r2SCAN meta-GGA predicts that monoclinic NiP4 in P21/c, No. 14 has a shear modulus of 61 GPa and a Young's modulus of 151 GPa.

r2SCAN meta-GGA gives CaYAl3O7 in P21 a shear modulus of 55.5 GPa, a Young's modulus of 145 GPa, a Poisson ratio of 0.30, a density of 3.59 g/cm³, a hydrostatic bulk modulus of 122 GPa and a universal anisotropy index of 0.72.

r2SCAN meta-GGA gives monoclinic GeInMg2 in P21/m, No. 11 a shear modulus of 22.5 GPa, a Young's modulus of 58.7 GPa, a Poisson ratio of 0.31, a density of 4.57 g/cm³, a hydrostatic bulk modulus of 49.8 GPa and a universal anisotropy index of 0.70.

r2SCAN meta-GGA gives tetragonal Pd3RhSn4Sr2 in P-4m2, No. 115 a shear modulus of 21.5 GPa, a Young's modulus of 59.3 GPa, a Poisson ratio of 0.38, a density of 7.76 g/cm³, a hydrostatic bulk modulus of 81.3 GPa and a universal anisotropy index of 0.89.

r2SCAN meta-GGA gives tetragonal FePd15Sn4 in P4/mmm, No. 123 a shear modulus of 57 GPa and a Young's modulus of 153 GPa.

r2SCAN meta-GGA predicts that triclinic Al2Ca6Mg5O36Si11 in P1, No. 1 has a shear modulus of 76.3 GPa, a Young's modulus of 189 GPa, a Poisson ratio of 0.24, a density of 3.30 g/cm³, a hydrostatic bulk modulus of 118 GPa and a universal anisotropy index of 0.31.

r2SCAN meta-GGA predicts that CaB2S4 in Cccm has a shear modulus of 34.8 GPa, a Young's modulus of 85.9 GPa, a Poisson ratio of 0.23, a density of 2.50 g/cm³, a hydrostatic bulk modulus of 51.2 GPa and a universal anisotropy index of 0.97.

r2SCAN meta-GGA gives monoclinic CuF4Zn in C2/c, No. 15 a shear modulus of 31.6 GPa, a Young's modulus of 81.9 GPa, a Poisson ratio of 0.30, a density of 4.99 g/cm³, a hydrostatic bulk modulus of 58.3 GPa and a universal anisotropy index of 1.4.

r2SCAN meta-GGA gives Pt6ZnIn in P4/mmm a shear modulus of 70.4 GPa, a Young's modulus of 191 GPa, a Poisson ratio of 0.36, a density of 18.1 g/cm³, a hydrostatic bulk modulus of 227 GPa and a universal anisotropy index of 0.57.

r2SCAN meta-GGA predicts that cubic Ag2MgY in Fm-3m, No. 225 has a shear modulus of 17.7 GPa, a Young's modulus of 49.0 GPa, a Poisson ratio of 0.39, a density of 6.47 g/cm³, a hydrostatic bulk modulus of 71.4 GPa and a universal anisotropy index of 0.05.

r2SCAN+rVV10 gives monoclinic CuPS4 in C2/c, No. 15 a shear modulus of 7.4 GPa, a Young's modulus of 19.5 GPa, a Poisson ratio of 0.31, a density of 2.56 g/cm³, a hydrostatic bulk modulus of 11.1 GPa and a universal anisotropy index of 20.

r2SCAN meta-GGA predicts that tetragonal Ru5Sc4V in P4/mmm, No. 123 has a shear modulus of 73.3 GPa, a Young's modulus of 192 GPa, a Poisson ratio of 0.31, a density of 7.81 g/cm³, a hydrostatic bulk modulus of 171 GPa and a universal anisotropy index of 0.43.